First-principles data

| Formula | Space group | Method | Remark | Net magnetic moment [μB/formula unit] |
|---|---|---|---|---|
| orthorhombic FeCoPdNi | Pmmm, No. 47 | DFT (PBE) | another spin order may be lower | 5.52 |
| monoclinic HgGa4As4Se | Cm, No. 8 | HSE06+D3 | - | 0.00 |
| tetragonal Fe5Pt4Co | P4/mmm, No. 123 | PBEsol+SOC | another spin order may be lower | 17.7 |
| rhombohedral CaCN2 | R-3m, No. 166 | r2SCAN+rVV10 | - | 0.00 |
| glaucochroite (CaMnSiO4) | - | hybrid DFT (HSE06) | - | 0.00 |
| orthorhombic Fe2OF3 | Amm2, No. 38 | r2SCAN+U | - | 1.00 |
| orthorhombic Ca3RhBi3 | Pnma, No. 62 | r2SCAN+rVV10 | - | 0.00 |
| Sc2Te2Se | C2/c | r2SCAN+rVV10 | - | 0.00 |
| ScTaNi2Si2 | Pmn21 | DFT (r2SCAN) | - | 0.00 |
| orthorhombic GaAlP2 | Pmn2_1, No. 31 | r2SCANh | - | 0.00 |
| PaSc3Cd4 | Im-3m | DFT (r2SCAN) | the magnetic order is undecided | 3.15 |
| BaPr2Te2F4 | I4/mmm | DFT (r2SCAN) | 4f moments left out | 0.00 |
| Na2TlFeF6 | P21/c | DFT (r2SCAN) | another spin order may be lower | 5.0 |
| MnCoPtAu | Pmmm | AM05 | not the ground state; doubtful: the run may have ended in a false, metastable or unconverged electronic or spin state | 1.65 |
| orthorhombic Mo5N4 | Pnma, No. 62 | DFT (r2SCAN) | - | 0.00 |
| orthorhombic GdNi2Ga | Pnma, No. 62 | DFT (r2SCAN) | the magnetic order is undecided | 7.22 |
| ThMn6Sn6 | P6/mmm | r2SCAN+rVV10 | - | 0.00 |
| trigonal In2Ga4O9 | P-3c1, No. 165 | DFT (r2SCAN) | - | 0.00 |
| tetragonal CoO | P4_2/mmc, No. 131 | DFT (PBEsol) | doubtful; other calculations of this phase find no net moment | 0.55 |
| Cs2Cu2SnSe4 | C222 | hybrid DFT (HSE06) | - | 0.00 |
| CaMo(PO4)2 | C2/m | r2SCAN+U | - | 0.00 |
| tetragonal SrNi7Al8 | P4/mmm, No. 123 | DFT (r2SCAN) | - | 0.00 |
| monoclinic Ca2MnSbO6 | P2_1/m, No. 11 | r2SCAN+U | - | 0.00 |
| RhCo2 | P4/nmm | DFT (PBEsol) | another spin order may be lower | 3.39 |